Computed values

Crystal	Symmetry	Functional	Remark	Result
AsAuBiPdSr	P4/nmm, #129	hybrid DFT (HSE06)	-	unit-cell volume 239.6 Å³; number of atoms in the cell 10
GeLi4O4Zn	C2/m, #12	MACE-MPA-0 (machine-learned potential)	-	unit-cell volume (20 atoms) 215.9 Å³; volume per atom 10.79 Å³
lithium chloride	I4/mmm, #139	rev-vdW-DF2	-	volume of the unit cell 161.0 Å³; number of atoms in the cell 8; volume per atom 20.12 Å³
Sc3NiAu2Zn3	P-62m	DFT (r2SCAN)	-	unit-cell volume 155.1 Å³; number of atoms in the cell 9
Ba4CaCu2F28Fe4	C2, #5	r²SCAN+U	-	volume of the unit cell 1088 Å³; number of formula units Z 2; volume per atom 13.95 Å³
potassium manganese trichloride	P4/mbm, #127	DFT (r2SCAN)	-	conventional cell volume 245.3 Å³; number of formula units Z 2
Ga2NP	P-6m2, #187	PBE+D3(BJ)	doubtful	unit cell volume 68.60 Å³; number of atoms in the cell 4
CdMg2SSe3Zn	Cm, #8	DFT (PBEsol)	-	cell volume 394.9 Å³; number of formula units Z 2; volume per atom 24.68 Å³
Cd4HgSe5TeZn	Cm, #8	DFT (r2SCAN)	-	cell volume V 694.0 Å³; number of atoms in the cell 24
InP	P63/mmc	DFT (PBE)	-	unit cell volume 86.44 Å³; number of atoms in the cell 4
LaRh3P2	C2/m	DFT (r2SCAN)	-	volume of the conventional unit cell (36 atoms) 584.6 Å³
Ba3Zn	P4/mmm, #123	hybrid DFT (HSE06)	-	cell volume V 202.3 Å³; number of atoms in the cell 4
AlNbO6Pb2	Pmm2, #25	DFT (PBEsol)	-	volume of the unit cell (Z = 1) 121.6 Å³; volume per atom 12.16 Å³
CdS5Zn4	I-4, #82	DFT (r2SCAN)	-	volume of the unit cell 411.8 Å³; number of formula units Z 2
ZrHf2O6	C222	SevenNet-l3i5 (machine-learned potential)	-	unit cell volume (Z = 2) 458.7 Å³; volume per atom 25.49 Å³
Ge4STh5	I4/m, #87	DFT (r2SCAN)	-	unit cell volume (20 atoms) 549.4 Å³
Al2CuPTe2	I-4m2, #119	DFT (r2SCAN)	-	cell volume V (12 atoms) 298.1 Å³
rhombohedral sodium metaniobate	R3c, #161	DFT (LDA)	-	unit-cell volume (hexagonal axes, 30 atoms) 345.7 Å³
scheelite lanthanum orthoniobate	-	DFT (PBEsol)	-	volume of the unit cell (Z = 4) 331.6 Å³
Ca2MnVO6	P21/c	r²SCAN+U	-	cell volume V 216.0 Å³; number of formula units Z 2; volume per atom 10.80 Å³
boron nitride	P-6m2, #187	DFT (LDA)	-	volume of the unit cell 34.63 Å³; number of atoms in the cell 4
Ba2H5Ir	Pmn21, #31	DFT (r2SCAN)	-	unit cell volume 263.5 Å³; number of atoms in the cell 16
lead(II) zirconate	R-3, #148	r²SCAN+rVV10	-	volume of the unit cell (hexagonal axes, 30 atoms) 492.9 Å³
N4ScZr3	Cmmm, #65	DFT (r2SCAN)	-	volume of the unit cell (16 atoms) 190.1 Å³; volume per atom 11.88 Å³
CaO6Sn2Sr	P4/mmm, #123	DFT (PBEsol)	-	unit cell volume 132.2 Å³; number of atoms in the cell 10; volume per atom 13.22 Å³
HfO4V	P2/c, #13	DFT (r2SCAN)	-	unit cell volume 123.1 Å³; number of formula units Z 2
Al6AsBSb6	R3m, #160	DFT (PBEsol)	-	cell volume V (hexagonal axes) 1119 Å³; number of atoms in the cell 42; volume per atom 26.65 Å³
CaMn2P2	P21/m, #11	hybrid DFT (HSE06)	doubtful: it relaxed to a cell whose proportions differ from the given one's by over 8%	volume of the unit cell 205.7 Å³; number of atoms in the cell 10
AsGaPSb	Pmm2, #25	DFT (PBE)	-	unit-cell volume (4 atoms) 109.5 Å³
Ba3Rh3Tl	Cmcm	DFT (r2SCAN)	-	unit cell volume (28 atoms) 773.4 Å³; volume per atom 27.62 Å³
zinc(II) sulfate	Pna21, #33	hybrid DFT (HSE06)	-	cell volume V 291.4 Å³; number of formula units Z 4
C5Si4Ti	R3m, #160	GFN1-xTB (tight binding)	-	unit cell volume (hexagonal axes) 339.1 Å³; number of formula units Z 3